[r2SCAN meta-GGA] cubic TaC, Si at infinite dilution (remark: it replaces Ta): heat of solution at saturation = 2.56 eV, change of volume = -4.1 Å³ per solute atom